DFT results

r²SCAN run on Dy3PbC (Pm-3m) (remark: 4f levels left out) finished: energy above the convex hull = 0.0 meV per atom, density of states at the Fermi energy = 0.41 per eV per atom, bare electronic specific heat coefficient γ = 4.90 mJ/(mol K²), ρ_calc = 10.03 g/cm3, energy of formation including the spin-orbit interaction = -0.715 eV per atom
PBEsol+DMFT run on BaPd₂InGe(100) slab (No. 129), 9.0 Å thick film finished: Sommerfeld parameter γ = 6.295 mJ/(mol K²)
r²SCAN run on Sc6Ga2Sn (Immm) finished: energy above the convex hull = 42 meV per atom, cohesive energy per atom = 4.22 eV per atom, density of states at the Fermi energy = 0.84 per eV per atom, bare electronic specific heat coefficient γ = 17.82 mJ/(mol K²), ρ_calc = 4.40 g/cm3, energy of formation including the spin-orbit interaction = -0.544 eV per atom
PBEsol+DMFT run on Ti4MoAl3 (I4/mmm) finished: Sommerfeld parameter γ = 17.720 mJ/(mol K²)
r²SCAN run on amorphous Mo52W33B15 (remark: a learned potential made the glass) finished: DOS at E_F = 0.62 per eV per atom, unrenormalized Sommerfeld coefficient γ = 1.8 ×10⁻⁴ k_B/K per atom
r²SCAN run on ScMg₄Zn₇ (No. 156) finished: energy above the convex hull = 23 meV per atom, cohesive energy per atom = 1.95 eV per atom, density of states at the Fermi energy = 0.36 per eV per atom, bare electronic specific heat coefficient γ = 10.3 mJ/(mol K²), ρ_calc = 4.91 g/cm3
r²SCAN run on La₃Co₃Ag (No. 176) finished: energy above the convex hull = 125 meV per atom, cohesive energy per atom = 4.11 eV per atom, density of states at the Fermi energy = 0.85 per eV per atom, bare electronic specific heat coefficient γ = 14.07 mJ/(mol K²), ρ_calc = 7.03 g/cm3
r²SCAN run on YMgZn₂Ga₂ (No. 164) finished: energy above the convex hull = 15 meV per atom, cohesive energy per atom = 2.86 eV per atom, density of states at the Fermi energy = 0.27 per eV per atom, bare electronic specific heat coefficient γ = 3.78 mJ/(mol K²), ρ_calc = 5.77 g/cm3
r²SCAN run on Sc₄CoPdCu₂ (No. 166) finished: energy above the convex hull = 27 meV per atom, cohesive energy per atom = 4.52 eV per atom, density of states at the Fermi energy = 0.63 per eV per atom, bare electronic specific heat coefficient γ = 11.92 mJ/(mol K²), ρ_calc = 5.80 g/cm3
r2SCAN+U+rVV10 run on Na3Mn2Cl8 (C2/m) finished: energy above the convex hull = 56 meV per atom, density of states at the Fermi energy = 0.53 per eV per atom, bare electronic specific heat coefficient γ = 16.2 mJ/(mol K²), ρ_calc = 2.56 g/cm3
r²SCAN run on SrAg2As2 (I4/mmm) finished: energy above the convex hull = 41 meV per atom, cohesive energy per atom = 3.18 eV per atom, density of states at the Fermi energy = 0.36 per eV per atom, bare electronic specific heat coefficient γ = 4.25 mJ/(mol K²), ρ_calc = 6.77 g/cm3
r²SCAN run on Ta₂W (No. 139) finished: energy above the convex hull = 0.0 meV per atom, cohesive energy per atom = 8.04 eV per atom, density of states at the Fermi energy = 0.89 per eV per atom, bare electronic specific heat coefficient γ = 6.33 mJ/(mol K²), ρ_calc = 17.53 g/cm3, energy of formation including the spin-orbit interaction = -0.076 eV per atom
r2SCAN+U run on KAmW₄O₁₂ (No. 123) finished: energy above the convex hull = 60 meV per atom, density of states at the Fermi energy = 0.18 per eV per atom, bare electronic specific heat coefficient γ = 7.7 mJ/(mol K²), ρ_calc = 8.60 g/cm3, electronic density of states N(E_F) with SO coupling = 0.34 per eV per atom
r²SCAN run on Sc₃AgAl₃Ge₂ (No. 189) finished: energy above the convex hull = 9 meV per atom, cohesive energy per atom = 4.33 eV per atom, density of states at the Fermi energy = 0.48 per eV per atom, bare electronic specific heat coefficient γ = 10.26 mJ/(mol K²), ρ_calc = 4.82 g/cm3
r²SCAN run on hcp Mg (P63/mmc) finished: λ = 0.23, percentage of the electron-phonon coupling constant λ from the three lowest branches = 38 %, superconducting critical temperature T_c = 0.00 K, anisotropic T_c = 0.00 K, electronic specific heat coefficient γ including electron-phonon enhancement = 1.1 mJ/(K² mol of formula units), spin-summed density of states at the Fermi energy = 0.38 per eV per atom [measured: electron–phonon coupling constant 0.28 (point-contact (transport-like) lambda, free-electron model, point-contact spectroscopy), Sommerfeld coefficient 1.33 mJ/(mol K²) (low-temperature specific heat)]
r²SCAN run on Ca2NiIrZn (Imm2) finished: energy above the convex hull = 1 meV per atom, cohesive energy per atom = 3.86 eV per atom, density of states at the Fermi energy = 0.39 per eV per atom, bare electronic specific heat coefficient γ = 4.55 mJ/(mol K²), ρ_calc = 6.76 g/cm3, energy of formation including the spin-orbit interaction = -0.362 eV per atom
r²SCAN run on SrAgZn (No. 12) finished: energy above the convex hull = 17 meV per atom, cohesive energy per atom = 2.31 eV per atom, density of states at the Fermi energy = 0.58 per eV per atom, bare electronic specific heat coefficient γ = 4.11 mJ/(mol K²), ρ_calc = 5.88 g/cm3
r2SCAN+U run on Fe₂IrO₆ (No. 136) finished: energy above the convex hull = 25 meV per atom, density of states at the Fermi energy = 0.39 per eV per atom, bare electronic specific heat coefficient γ = 8.28 mJ/(mol K²), ρ_calc = 7.06 g/cm3, energy of formation including the spin-orbit interaction = -1.294 eV per atom
r²SCAN run on Ca₂Mg₃Si₄ (No. 12) finished: energy above the convex hull = 26 meV per atom, cohesive energy per atom = 3.46 eV per atom, density of states at the Fermi energy = 0.28 per eV per atom, bare electronic specific heat coefficient γ = 5.85 mJ/(mol K²), ρ_calc = 2.29 g/cm3
r²SCAN run on HfPd₆Al (No. 123) finished: energy above the convex hull = 13 meV per atom, cohesive energy per atom = 5.08 eV per atom, density of states at the Fermi energy = 0.30 per eV per atom, bare electronic specific heat coefficient γ = 5.60 mJ/(mol K²), ρ_calc = 11.54 g/cm3, energy of formation including the spin-orbit interaction = -0.759 eV per atom
r²SCAN run on RuTi₂ (No. 139) finished: standard entropy at 298.15 K = 82.53 J/(mol K)
PBEsol run on BaMg2P2 (I4/mmm) finished: lowest ω_opt(Γ) (< 0 if imaginary) = 61.20 1/cm, directionally averaged linear coefficient of thermal expansion (CTE) at 300 K = 16.94 ×10⁻⁶ K⁻¹, α_⊥c(300 K) = 14.73 ×10⁻⁶ K⁻¹, linear thermal expansion coefficient parallel to the c axis at 300 K = 21.35 ×10⁻⁶ K⁻¹, Grüneisen parameter at 300 K = 1.512, C_p at 300 K = 115.80 J/(mol K)
r²SCAN run on Sc₂NbN₃ (No. 62) finished: energy above the convex hull = 85 meV per atom, cohesive energy per atom = 6.70 eV per atom, density of states at the Fermi energy = 0.28 per eV per atom, bare electronic specific heat coefficient γ = 3.90 mJ/(mol K²), ρ_calc = 5.67 g/cm3
r²SCAN run on ScCoRhGa (F-43m) finished: energy above the convex hull = 47 meV per atom, cohesive energy per atom = 4.93 eV per atom, density of states at the Fermi energy = 0.25 per eV per atom, bare electronic specific heat coefficient γ = 2.32 mJ/(mol K²), ρ_calc = 8.12 g/cm3